Calculated properties

Calculations on a Si_Ga center in La3ZnGaSe7 [#173] with HSE06 (remark: further charges may be stable) yield a transition level above valence band (+1/0) of 2.42 eV and a transition level below conduction band (+1/0) of 0.03 eV.
Calculations on Sr3Cu2Tc3O10 [P-1] with r2SCAN+U yield a largest atomic moment of 1.54 μB, a magnetisation of 0.00 T and a lead of parallel spins over the best other order of -306 meV per magnetic atom.
With r2SCAN, we obtain for Sc3Zn3N [#227] a shear modulus of 84.4 GPa, a Young's modulus of 202 GPa, a Poisson ratio of 0.20, a density of 5.31 g/cm³, a hydrostatic bulk modulus of 112 GPa and a universal anisotropy index of 0.02.
With r2SCAN+U, we obtain for RbMoF4 [#14] a field gradient Vzz (Rb) of 5.49 ×10²¹ V/m², a field gradient's asymmetry (Rb) of 0.96, a quadrupole coupling size (Rb) of 17.7 MHz, a highest NQR line (Rb) of 10.1 MHz, a field gradient Vzz (Mo) of -10.7 ×10²¹ V/m² and a field gradient's asymmetry (Mo) of 0.34.
Calculations on HfTi5In4 [#123] with r2SCAN yield a bulk modulus of 101 GPa.
Calculations on MgCuAu14 [P4/mmm] with r2SCAN yield a states at Fermi level with spin-orbit coupling of 0.28 per eV per atom.
Calculations on Sr2Nb5O9 [#123] with r2SCAN yield an absorption of a small sphere in water (400 to 700 nm) of 20 μm²/μm³ and an absorption of a small sphere in water (700 to 1350 nm) of 9.4 μm²/μm³.
With r2SCAN, we obtain for Ac3MgAlS7 [P63] a calculated band gap of 3.0 eV.
With r2SCAN+rVV10 shifted to the HSE06 gap, we obtain for C2H9N9O [#2] a refractive index at 589 nm (at 23° from b) of 1.61, a refractive index at 589 nm (at 41° from a) of 1.70 and a refractive index at 589 nm (at 20° from c) of 1.80.
With r2SCAN with HSE06 band edges, we obtain for S vacancy in tetragonal SiS2 [I-42d] (in the growth that favours it most) a formation energy with Fermi level in mid gap of 1.41 eV.
With G0W0@r2SCAN (with r2SCAN's spin-orbit coupling added), we obtain for Na2Se2O7 [P-1] a calculated least direct gap by G0W0 with spin-orbit coupling of 6.95 eV and a calculated excess of the least direct gap over the band gap by G0W0 with spin-orbit coupling of 0.10 eV.
With r2SCAN, we obtain for Sc2RuSi2 [#127] an interband ε2 (3 eV) of 12 and an interband ε2 (5 eV) of 8.7.
Calculations on Sr5TaSb3O15 [#156] with PBEsol yield an energy of formation of -2.4 eV per atom.
Calculations on p-type transport in potassium nonahydridorhenate(VII) [#189] with r2SCAN + SOC (remark: The holes are so heavy that they may hop rather than move in bands, which the calculation assumes) yield a Seebeck coefficient at 600 K (doping 1e+18 per cm³) of 776 μV/K, a Seebeck coefficient at 600 K (doping 1e+19 per cm³) of 577 μV/K, a Seebeck coefficient at 600 K (doping 1e+20 per cm³) of 379 μV/K and a Seebeck coefficient at 600 K (doping 1e+21 per cm³) of 181 μV/K.
With r2SCAN, we obtain for Y4Pd3Ga16 [#123] a bulk modulus of 91 GPa.
With PBEsol, we obtain for a (110) slab of Zn2SeTe [#122] (14.5 Å thin film) a surface electron affinity of 3.8 eV.
With r2SCAN, we obtain for VAl [#11] a net moment of 0.0 μB per atom.
With r2SCAN, we obtain for Sc3CBi [Cmcm] a mean Bader basin volume (Sc) of 12.8 Å³, a mean Bader basin volume (C) of 19.4 Å³ and a mean Bader basin volume (Bi) of 39.6 Å³.
With r2SCAN, we obtain for GaAlB2O6 [#15] a density of 4.59 g/cm³, an energy above competing phases of 50 meV/atom and a cohesive energy of 6.19 eV/atom.
With r2SCAN+rVV10, we obtain for SnSbF5 [#57] an energy above hull of 0.0 meV/atom, a cohesive energy of 4.02 eV/atom, a density of 5.02 g/cm³ and a formation energy with spin-orbit coupling of -2.476 eV/atom.
Calculations on NaNpTiO5 [#15] with r2SCAN yield a magnetisation of 0.18 T.
Calculations on RhPt2Sn2 [#164] with LDA yield a lowest optical phonon at the zone centre (negative if imaginary) of 45.59 cm⁻¹.
Calculations on Al on C's site next to Be on C's site in C [Fd-3m] with HSE06 yield a net spin moment (charge +1) of 2 μB, a net spin moment (charge 0) of 1 μB and a net spin moment (charge -1) of 0 μB.
With r2SCAN, we obtain for TaIr2B2 [Cc] a density of 16.97 g/cm³, an energy above competing phases of 66 meV/atom, a cohesive energy of 7.46 eV/atom and a states at Fermi level of 0.35 per eV per atom.